At the r2SCAN level, Sr2Cu(PO4)2 in C2/m shows an effective mass of electrons of 12.00 mₑ.
According to r2SCAN, RbTaF6 in R-3 has an effective mass of electrons of 16.00 mₑ.
At the r2SCAN+rVV10 level, C₄H₁₂Cl₄Se₂Te in P2₁/c shows an effective mass of electrons of 1.20 mₑ.
According to r2SCAN+SOC, Al4NP3 in Cm has an effective mass of electrons of 0.36 mₑ.